* HfNbCGe in P-3m1, trigonal, -2.4% equibiaxial strain in (11-20): DFT-PBEsol mean density of states in a window of roughly ±0.2 eV centred on EF 0.367 states/eV per atom, E_strained − E_unstrained 18.34 meV atom⁻¹, avg. in-plane stress (+ = tension) -8.224 GPa
* ordered In0.5Al0.5Te in R-3m, rhombohedral: DFT-PBEsol mean density of states in a window of roughly ±0.2 eV centred on EF 0.298 states/eV per atom, Fermi-surface average of vF 6.897 10⁵ m/s, total energy with respect to the I4/mcm structure 58.58 meV atom⁻¹
* Zr3NiO in Cmcm, orthorhombic, +0.75% equibiaxial strain in (010): DFT (LDA) mean density of states in a window of roughly ±0.2 eV centred on EF 0.691 states/eV per atom
* Li2NbF6 in P-31m, trigonal, (10-10) slab, t_film = 4.3 Å: DFT-r2SCAN mean density of states in a window of roughly ±0.2 eV centred on EF 1.385 states/eV per atom
* HfV2B6 in P6/mmm, hexagonal: DFT-PBEsol mean density of states in a window of roughly ±0.2 eV centred on EF 0.364 states/eV per atom, Voigt–Reuss–Hill shear modulus 236.1 GPa, Young's modulus E in the Hill approximation 552.4 GPa, stiffness matrix element C11 651.5 GPa, stiffness matrix element C12 98.88 GPa, stiffness matrix element C13 144.4 GPa
* B2 MnZn: DFT-HSE06 mean density of states in a window of roughly ±0.2 eV centred on EF 0.280 states/eV per atom, spin polarisation near the Fermi level -26.43 %, maximum spin magnetic moment on a single atom 4.308 Bohr magnetons; vs observed: Mn0.50Zn0.50 (alloy, β1, CsCl type, Pm-3m): ordered moment = 3.4 μB (for Mn, canted, total Mn moment, neutron diffraction)
* K3O4F in I4/mmm, tetragonal: HSEsol mean density of states in a window of roughly ±0.2 eV centred on EF 0.819 states/eV per atom
* CaLaCo4As4 in P4/mmm, tetragonal: vdW-DF-cx mean density of states in a window of roughly ±0.2 eV centred on EF 0.635 states/eV per atom, spin polarisation near the Fermi level 7.97 %, maximum spin magnetic moment on a single atom 0.675 Bohr magnetons
* Ta2ZnAl in Amm2, orthorhombic: BEEF-vdW mean density of states in a window of roughly ±0.2 eV centred on EF 0.489 states/eV per atom, Fermi-surface average of vF 3.731 10⁵ m/s
* BaLa2O2 in I4/mmm, tetragonal, +3% biaxial strain in (110), no Poisson relaxation: DFT-PBEsol mean density of states in a window of roughly ±0.2 eV centred on EF 1.064 states/eV per atom, E_strained − E_unstrained 10.34 meV atom⁻¹, avg. in-plane stress (+ = tension) 1.714 GPa
* W3Au in Pm-3n, cubic: r2SCAN+rVV10 mean density of states in a window of roughly ±0.2 eV centred on EF 0.650 states/eV per atom
* In2GaTe3 in I4/mmm, tetragonal, (110) slab, t_film = 6.1 Å: DFT-PBEsol (remark: doubtful) mean density of states in a window of roughly ±0.2 eV centred on EF 0.361 states/eV per atom
* ScCo5 in P6/mmm, hexagonal: DFT-PBEsol mean density of states in a window of roughly ±0.2 eV centred on EF 1.503 states/eV per atom, spin polarisation near the Fermi level -73.94 %, maximum spin magnetic moment on a single atom 1.483 Bohr magnetons
* MgLu2N in P63/mmc, hexagonal, lattice fixed to that of MgSc2N: DFT-HSE06 (remark: doubtful: the k-mesh, or the interpolation on it, may be too coarse) mean density of states in a window of roughly ±0.2 eV centred on EF 0.721 states/eV per atom
* MnFe2ZnN in P4/mmm, tetragonal, +2% biaxial strain in (110), no Poisson relaxation: rMS-RPBEl mean density of states in a window of roughly ±0.2 eV centred on EF 0.490 states/eV per atom, spin polarisation near the Fermi level -52.81 %, maximum spin magnetic moment on a single atom 3.412 Bohr magnetons
* HfMo3C2N2 in R-3m, rhombohedral: DFT-r2SCAN mean density of states in a window of roughly ±0.2 eV centred on EF 0.652 states/eV per atom
* Ag4In5 in C2/m, monoclinic, (100) slab, t_film = 5.0 Å: HISS mean density of states in a window of roughly ±0.2 eV centred on EF 0.394 states/eV per atom
* Y2Rh2Au in P4/mbm, tetragonal, (101) slab, t_film = 10.1 Å: TM mean density of states in a window of roughly ±0.2 eV centred on EF 0.524 states/eV per atom
* ordered AgBr1.5Cl0.5 in Pm, monoclinic: PBEsol+D3(BJ) mean density of states in a window of roughly ±0.2 eV centred on EF 0.697 states/eV per atom
* AgAuCuSbTe4 in P222, orthorhombic, lattice fixed to that of AgAuCuVTe4: DFT (LDA) mean density of states in a window of roughly ±0.2 eV centred on EF 0.795 states/eV per atom
* CoTeI in Pmmn, orthorhombic, at a pressure of 3 GPa: r2SCAN+rVV10 mean density of states in a window of roughly ±0.2 eV centred on EF 0.382 states/eV per atom
* Fe2Co2Ni3 in Cmmm, orthorhombic: r2SCAN+rVV10 mean density of states in a window of roughly ±0.2 eV centred on EF 0.499 states/eV per atom, spin polarisation near the Fermi level -41.34 %, maximum spin magnetic moment on a single atom 2.972 Bohr magnetons
* MoRh in P21/m, on the lattice of TaRh: optB86b-vdW mean density of states in a window of roughly ±0.2 eV centred on EF 0.911 states/eV per atom, Fermi-surface average of vF 4.254 10⁵ m/s
* Ti2PtLiIn2 in P-6m2, on the lattice of Ti2PtPdIn2: BEEF-vdW mean density of states in a window of roughly ±0.2 eV centred on EF 0.869 states/eV per atom
* MgVRh2 in P4/mmm, tetragonal: DFT-HSE06 mean density of states in a window of roughly ±0.2 eV centred on EF 0.526 states/eV per atom, Fermi-surface average of vF 4.306 10⁵ m/s
* ScZr2MgN in P4/mmm, tetragonal, +0.8% equibiaxial strain in (001): DFT-PBEsol mean density of states in a window of roughly ±0.2 eV centred on EF 0.484 states/eV per atom, E_strained − E_unstrained 2.062 meV atom⁻¹, avg. in-plane stress (+ = tension) 2.237 GPa
* MnPd2Pb in Fm-3m, cubic, +2.4% biaxial strain in (001), no Poisson relaxation: LAK mean density of states in a window of roughly ±0.2 eV centred on EF 0.395 states/eV per atom, Fermi-surface average of vF 7.648 10⁵ m/s, spin polarisation near the Fermi level -14.78 %, maximum spin magnetic moment on a single atom 4.354 Bohr magnetons, E_strained − E_unstrained 10.37 meV atom⁻¹, avg. in-plane stress (+ = tension) 3.575 GPa
* Sc6RuSe2 in P-62m: WC mean density of states in a window of roughly ±0.2 eV centred on EF 1.005 states/eV per atom
* Y4Ga2Al in R-3m: BEEF-vdW mean density of states in a window of roughly ±0.2 eV centred on EF 0.907 states/eV per atom
* Nb3W2Mo3 in P-1, triclinic: DFT-HSE06 mean density of states in a window of roughly ±0.2 eV centred on EF 0.396 states/eV per atom
* WReSe4, ultrathin sheet: rev-vdW-DF2 mean density of states in a window of roughly ±0.2 eV centred on EF 0.385 states/eV per atom
* Co2WGe3 in P-4m2, tetragonal, lattice fixed to that of Co2WSi3: SCAN mean density of states in a window of roughly ±0.2 eV centred on EF 0.106 states/eV per atom